1. HfC (100) on an AgInO2 (01-12) substrate: r2SCAN+rVV10 shortest distance across 2.11 Å, interface dipole -0.464 eV
2. Nb5AlSn2 (space group I4/mcm, No. 140): DFT-r2SCAN states at the Fermi level per eV per atom of its element (Nb 4d) 0.76, states at the Fermi level per eV per atom of its element (Al 3p) 0.15, states at the Fermi level per eV per atom of its element (Sn 5s) 0.014, states at the Fermi level per eV per atom of its element (Sn 5p) 0.13
3. H2Te (space group P2_1/m, No. 11): r2SCAN+rVV10 interband ε2 (3 eV) 0.60, interband ε2 (5 eV) 0.52
4. Ba3Tl2O6 (space group I4/mmm, No. 139): DFT-HSE06 (remark: doubtful: it includes the strain energy of another functional's geometry) formation energy -1.7 eV/atom
5. NaAu3GeTe4 (space group P-43m, No. 215): DFT (LDA) (remark: doubtful: it includes the strain energy of another functional's geometry) formation energy 0.0 eV/atom
6. sibirskite (CaBO2(OH)): DFT-r2SCAN mean Bader basin volume (Ca) 12.0 Å³, mean Bader basin volume (H) 1.3 Å³, mean Bader basin volume (B) 1.6 Å³, mean Bader basin volume (O) 16.2 Å³
7. 3R delafossite YCuO2, +1% biaxial strain in the (0001) plane: DFT-r2SCAN volume 16 Å³/atom
8. Sc3In3AlN7 (space group R3m, No. 160), neutral antisite Al on the Sc sublattice (site 3 of 3), 42-atom cell: GW (G0W0 from PBEsol) computed widest gap near the Fermi level 2.128 eV, computed gap between filled and empty levels 2.128 eV
9. Ti2Mo (space group C2/m): DFT-r2SCAN volume 16 Å³/atom
10. Pt3Al4 (space group R-3m, No. 166), on the lattice of Rh3Al4: DFT-PBEsol computed band gap 0.0 eV
11. chalcopyrite InGaP2: DFT-r2SCAN electronic permittivity 9.60, ionic permittivity 2.60, refractive index 3.10, birefringence 0.020, reflectance below the gap 0.262, electronic polarisability 16.2 Å³ per formula unit
12. BiSnIrO6 (space group P-31c, No. 163): DFT-r2SCAN (remark: has imaginary modes; without LO-TO splitting) highest zone-center phonon frequency 648 cm-1
13. Sr2Mn3Bi2O2 (space group I4/mmm, No. 139): DFT-r2SCAN states at Fermi level with spin-orbit coupling 0.18 per eV per atom
14. AuRh2Te4 (space group C2/m, No. 12): DFT-r2SCAN electrons per atom (filled shells, Au 5d) 9.7, band centre from the Fermi level (filled shells, Au 5d) -4.57 eV, electrons per atom (filled shells, Rh 4d) 8.4, band centre from the Fermi level (filled shells, Rh 4d) -2.68 eV, electrons per atom (filled shells, Te 5s) 1.8, band centre from the Fermi level (filled shells, Te 5s) -11.83 eV
15. KNa2P (space group Pmmn, No. 59), +1.5% biaxial strain in the (001) plane, other dimensions held: DFT-r2SCAN lowest optical phonon at the zone centre (negative if imaginary) 51.84 cm⁻¹
16. TlAgNpCl6 (space group P-31c, No. 163): r2SCAN+U energy above hull 10 meV/atom, density 4.33 g/cm³
17. CsCuC2 (space group P4/mmm, No. 123): B3PW91 volume 29 Å³/atom
18. beta-Zr (space group Im-3m, No. 229): DFT-r2SCAN (remark: doubtful: the cell is unstable against strain in DFT) elastic constant C11 74.17 GPa, elastic constant C12 93.59 GPa, elastic constant C44 32.45 GPa
19. Al5P3As2 (space group R3m), +2.4% biaxial strain in the (0001) plane: DFT-PBEsol lowest optical phonon at the zone centre (negative if imaginary) 55.92 cm⁻¹, mean lattice thermal conductivity at 300 K 39.43 W/(m K), lattice thermal conductivity across the c axis at 300 K 46.89 W/(m K), mean lattice thermal conductivity at 300 K with a single isotope of each element 39.43 W/(m K)
20. Rb3Y2ScSe3S3 (space group Cm, No. 8): DFT-r2SCAN volume 28 Å³/atom
21. BaSi7P10 (space group P1, No. 1), Ba vacancy: r2SCAN with HSE06 band edges unpaired electrons (charge +2) 0.00, unpaired electrons (charge -1) 1, unpaired electrons (charge -2) 0.00
22. KZn2Ge2 (space group I4/mmm, No. 139): DFT-r2SCAN resistivity times mean free path along worst axis 25.6 ×10⁻¹⁶ Ω m²
23. HfZrSe2Te2 (space group Cm, No. 8), +3% biaxial strain in the (100) plane, other dimensions held: r2SCAN+D3(BJ) (remark: without LO-TO splitting) highest zone-center phonon frequency 214 cm-1
24. RuAsO4 (space group I41md): DFT-r2SCAN bulk modulus 227 GPa
25. SrCrF6 (space group P312, No. 149), on the lattice of SrMoF6: DFT-PBEsol lowest optical phonon at the zone centre (negative if imaginary) 59.99 cm⁻¹
26. Y2Pd4GeSi3 (space group P-4m2): DFT-r2SCAN states at the Fermi level 0.44 per eV per atom
27. MgTeSe4 (space group P2/c, No. 13): DFT-r2SCAN lowest optical phonon at the zone centre (negative if imaginary) 43.73 cm⁻¹
28. Sc5PdSn4 (space group P4/mmm): r2SCAN+SOC density of states within about 0.2 eV of the Fermi level 0.872 states/eV per atom
29. Ti3GeO8 (space group C222, No. 21): DFT-r2SCAN largest Pockels coefficient 6.55 pm/V, largest n3r 82.3 pm/V, largest n3r over the permittivity along the field 2.88 pm/V
30. Ba2PtGa (space group R3m, No. 160): r2SCAN+rVV10 electrons per atom (filled shells, Ba 5p) 6.0, band centre from the Fermi level (filled shells, Ba 5p) -14.11 eV, electrons per atom (filled shells, Pt 5d) 9.2, band centre from the Fermi level (filled shells, Pt 5d) -3.18 eV, electrons per atom (filled shells, Ga 4s) 1.6, band centre from the Fermi level (filled shells, Ga 4s) -6.19 eV
31. La4Te3S4 (space group C2/m, No. 12), free carriers (electrons): HSE06 + spin-orbit coupling Seebeck coefficient at 300 K (doping 1e+18 per cm³) -607 μV/K, Seebeck coefficient at 300 K (doping 1e+19 per cm³) -411 μV/K, Seebeck coefficient at 300 K (doping 1e+20 per cm³) -230 μV/K, Seebeck coefficient at 300 K (doping 1e+21 per cm³) -63 μV/K
32. GdCoIn5 (space group P4/mmm, No. 123): DFT-r2SCAN formation energy -0.3 eV/atom